First-principles data

Calculations on RhAuPb4 (space group I422, tetragonal) with MACE-MPA-0 (machine-learned potential) yield a volume of the conventional unit cell (12 atoms) of 296.0 Å³.
Calculations on ScTi2N3 (space group P-3m1, trigonal) with HSE03 yield a volume of the conventional unit cell of 59.33 Å³ and a number of formula units Z of 1.
Calculations on YPt4In6 (space group I-42m, tetragonal) with r2SCAN yield a unit cell volume of 484.9 Å³ and a number of atoms in the cell of 22.
Calculations on Zr3Ni4Sb4 (space group I-42m, tetragonal) with r2SCAN yield a volume of the conventional unit cell (22 atoms) of 442.4 Å³.
With r2SCAN, we obtain for Ba2CuAu6Sn (space group C2/m, monoclinic) a unit-cell volume of 512.4 Å³, a number of atoms in the cell of 20 and a volume per atom of 25.62 Å³.
With PBEsol, we obtain for PtRh (space group R-3m, rhombohedral) a unit cell volume (hexagonal axes) of 85.57 Å³ and a number of formula units Z of 3.
Calculations on CaIrSi (space group Pnma, orthorhombic) with PBEsol yield a cell volume V of 209.6 Å³ and a number of formula units Z of 4.
Calculations on Mg5S3Te2 (space group Imm2, orthorhombic) with PBEsol+D3(BJ) yield a unit-cell volume of 520.3 Å³ and a number of formula units Z of 2.
With r2SCAN, we obtain for Al5NPAs3 (space group Imm2) a volume of the conventional unit cell (20 atoms) of 383.5 Å³ and a volume per atom of 19.18 Å³.
With r2SCAN, we obtain for Cr3GaC (space group Cmcm, orthorhombic) a volume of the unit cell (Z = 4) of 237.0 Å³.
With PET-MAD-S 1.6 (machine-learned potential), we obtain for NaNbS2 (space group P63/mmc, hexagonal) a unit-cell volume of 142.9 Å³ and a number of formula units Z of 2.
Calculations on AcGa2 (space group P6/mmm, hexagonal) with r2SCAN yield a unit cell volume of 78.15 Å³ and a number of atoms in the cell of 3.
With r2SCAN, we obtain for molybdenum diphosphide (MoP2) (space group Fd-3m, cubic) a unit cell volume (Z = 8) of 1111 Å³.
With PBEsol, we obtain for ScYN2 (space group P3m1, trigonal) a unit-cell volume of 60.55 Å³ and a number of atoms in the cell of 4.
With PBEsol, we obtain for Hf4ZrCu (space group P4/mmm, tetragonal) a volume of the unit cell (6 atoms) of 119.5 Å³ and a volume per atom of 19.91 Å³.
Calculations on Sr2Cu3O5 (space group Immm) with r2SCAN yield a volume of the unit cell of 247.2 Å³ and a number of formula units Z of 2.
Calculations on PtAu3 (space group P4/mmm) with EAM (force field) yield a unit cell volume of 66.09 Å³ and a number of atoms in the cell of 4.
With PET-OMAD-S+D3(BJ) (machine-learned potential), we obtain for arsenic triselenide (As2Se3) (space group C2/m, monoclinic) a unit-cell volume (20 atoms) of 425.2 Å³ and a volume per atom of 21.26 Å³.
Calculations on Ta5Ag3 (space group C2/m, monoclinic) with r2SCAN yield a volume of the unit cell of 284.3 Å³ and a number of atoms in the cell of 16.
Calculations on InHS (space group P-1, triclinic) with r2SCAN+D3(BJ) yield a unit cell volume (Z = 2) of 133.0 Å³ and a volume per atom of 22.17 Å³.
With PBEsol, we obtain for InGaNAs (space group P3m1, trigonal) a cell volume (Z = 1) of 75.22 Å³.
Calculations on C5H5NBrCl (space group P21/m, monoclinic) with r2SCAN+rVV10 yield a volume of the unit cell (Z = 2) of 313.3 Å³.
Calculations on PtAg7 (space group Fm-3m, cubic) with revTPSS yield a volume of the conventional unit cell (32 atoms) of 521.9 Å³.
Calculations on Mg2NiPdAs2 (space group Ibam, orthorhombic) with r2SCAN yield a volume of the unit cell of 398.6 Å³ and a number of formula units Z of 4.
Calculations on IrPd3Zn4 (space group P4/mmm) with SOGGA yield a unit cell volume of 107.8 Å³, a number of formula units Z of 1 and a volume per atom of 13.47 Å³.
With PET-MAD-S 1.6 (machine-learned potential), we obtain for NbTa2Mo (space group Fm-3m, cubic) a volume of the unit cell (16 atoms) of 279.4 Å³ and a volume per atom of 17.46 Å³.
Calculations on Ir2RhS8 (space group P-1, triclinic) with r2SCAN yield a unit cell volume (Z = 1) of 183.9 Å³ and a volume per atom of 16.72 Å³.
Calculations on Cs2Cd2Br5Cl (space group I4/mmm, tetragonal) with PBEsol yield a volume of the conventional unit cell (20 atoms) of 641.0 Å³.
With r2SCAN, we obtain for Ti5MoN6 (space group P63/mmc) a cell volume (Z = 2) of 229.4 Å³ and a volume per atom of 9.560 Å³.
With r2SCAN, we obtain for β-MgAgSb (space group P4/nmm) a unit-cell volume (6 atoms) of 133.1 Å³.
With HSE06, we obtain for Li8Nb2O9 (space group P-1, triclinic) a unit-cell volume (76 atoms) of 715.2 Å³ and a volume per atom of 9.410 Å³.
Calculations on HfTa3O8 (space group Cmmm, orthorhombic) with PBEsol yield a unit cell volume of 246.0 Å³, a number of formula units Z of 2 and a volume per atom of 10.25 Å³.